non-crystalline Ge20.1Ga15.8O64 | r2SCAN with HSE06's shift (remark: a learned potential made the glass) | refractive index at 633 nm 1.789
C5H13N3O3 (P-1), (001) plane strained biaxially by +2%, remaining dimensions unchanged | rev-vdW-DF2 (remark: doubtful: a control may not isolate what it is meant to, or may not be quite as described) | electron effective mass 6.59 m_e